DFT results

Crystal	Space group	Functional	Remark	Result
Bi₄Te₄SO	No. 10	r²SCAN+D3(BJ)	-	conventional cell volume (Z = 1) 296.7 Å³; volume per atom 29.67 Å³
KLuF₄	No. 166	PET-MAD-S 1.6 (machine-learned potential)	-	volume of the unit cell (hexagonal axes) 274.9 Å³; number of formula units Z 3
Ba3Lu2O6	I4/mmm	r²SCAN	-	cell volume V 395.7 Å³; number of atoms in the cell 22; volume per atom 17.98 Å³
Ti2RhPtGa2	P-6m2	DFT-LDA	-	unit cell volume 85.59 Å³; number of formula units Z 1
SrCa₄O₅	No. 12	MACE-MPA-0 (machine-learned potential)	-	volume of the unit cell 296.2 Å³; number of formula units Z 2
Ba₂CdIn₇	No. 115	r²SCAN	-	volume of the conventional unit cell 298.7 Å³; number of atoms in the cell 10
CoNi₃	No. 47	r²SCAN	-	conventional cell volume (Z = 1) 42.24 Å³
Zr2N2Te	P63/mmc	r²SCAN+rVV10	-	volume of the conventional unit cell 166.0 Å³; number of formula units Z 2
YScTa2Ir4Sb3P	Pm	r²SCAN	-	cell volume V (Z = 1) 243.7 Å³
CaSc₂AlO	No. 123	LAK	-	volume of the unit cell 94.15 Å³; number of formula units Z 1; volume per atom 18.83 Å³
In4Ga2As5P	Cm	GGA-PBEsol	doubtful: it relaxed to a cell whose proportions differ from the given one's by over 8%	cell volume V 619.0 Å³; number of formula units Z 2
Mo₆CuAl	No. 200	r²SCAN+SOC	-	unit cell volume 119.1 Å³; number of atoms in the cell 8; volume per atom 14.89 Å³